DFT results

trigonal BiLaO2S in P3m1 / r2SCAN / Bi 6p electron count per atom (filled states) 1.5 / mean energy of the filled bismuth 6p states measured from the valence band edge -3.48 eV / O 2p electron count per atom (filled states) 4.9 / mean energy of the filled oxygen 2p states measured from the valence band edge -2.35 eV / S 3p electron count per atom (filled states) 4.8 / mean energy of the filled sulfur 3p states measured from the valence band edge -1.17 eV
cubic Os4Gd3Ge13 in Pm-3n / r2SCAN / Os–Ge nearest-neighbor distance 2.49 angstrom / distance between nearest germanium atoms 2.61 angstrom / Gd–Os nearest-neighbor distance 3.20 angstrom
rhombohedral HfRaAs2 in R-3m / r2SCAN+rVV10 / unscreened intraband plasma energy 1.88 eV / minimum unscreened plasma energy over polarizations 1.79 eV / lowest bulk plasmon energy 11.36 eV / α_s (opaque sample) 60 % / luminous transmittance T_lum for a 10 nm thin film 39 % / spectral width of the indefinite-permittivity range 0.00 eV
tetragonal In8PdSc2 in P4/mmm / r2SCAN / magnitude of the Pd quadrupole coupling constant 10.9 MHz / highest zero-field quadrupole resonance frequency of the Pd nuclei 3.26 MHz
Sc4NiPt2Zn in R-3m / r2SCAN / DOS at E_F 0.66 per eV per atom
NbAs2(001)/ZnGeAs2(110) / r2SCAN+rVV10 / shortest nearest-neighbour distance across the interface 2.43 angstrom / interface dipole -1.17 eV
WTi2TaC4 in R3m, on the lattice of WTi2VC4 / r2SCAN / DOS within ~0.2 eV of E_F 0.299 states/eV per atom
wurtzite-derived CdGeN2 / G₀W₀@r2SCAN (with r2SCAN's spin-orbit coupling added) / calculated spin-orbit-corrected G0W0 minimum direct gap 2.29 eV / calculated E_g,dir − E_g (G0W0+SOC) 0.03 eV
rhombohedral Ta2CSe2 in R-3m / rVV10 / DOS within ~0.2 eV of E_F 0.200 states/eV per atom
InSnSb in P63mc, +2.4% uniaxial strain along [0001] / r2SCAN / a-axis length 4.280 angstrom / lattice constant c 11.44 angstrom / mass per unit volume 6.500 g/cc / mean nearest-neighbour (NN) spacing 3.041 angstrom / shortest In nearest-neighbour distance 3.142 angstrom / longest In–X distance (X = first-shell neighbor) 3.240 angstrom
indium-antimony-tellurium-selenium glass (11 at.% In, 57 at.% Sb, 18 at.% Te and 14 at.% Se) / r2SCAN+rVV10 (remark: a learned potential made the glass; this method failed its lab check; its conductivities tend to be low) / thermal conductivity at 100 K from Allen-Feldman theory 0.172 W/mK / thermal conductivity at 150 K from Allen-Feldman theory 0.180 W/mK / thermal conductivity at 200 K from Allen-Feldman theory 0.183 W/mK / thermal conductivity at 250 K from Allen-Feldman theory 0.184 W/mK / thermal conductivity at 400 K from Allen-Feldman theory 0.186 W/mK / thermal conductivity at 500 K from Allen-Feldman theory 0.186 W/mK
monoclinic TcPbCl6 in C2/m / r2SCAN+rVV10 / net magnetic moment μ 0.00 Bohr magnetons per atom